According to GGA-PBEsol, CoAgGe2 in Pmn21 has a conventional cell volume (8 atoms) of 121.3 Å³ and a volume per atom of 15.17 Å³.

According to r²SCAN, CsCl-type YMg has a unit-cell volume of 55.52 Å³ and a number of atoms in the cell of 2.

At the r²SCAN level, Ti4MoN4 in I4/m shows a volume of the unit cell (18 atoms) of 187.0 Å³.

At the r²SCAN level, W3Ru3Cd in Cm shows a unit-cell volume of 1088 Å³, a number of atoms in the cell of 70 and a volume per atom of 15.55 Å³.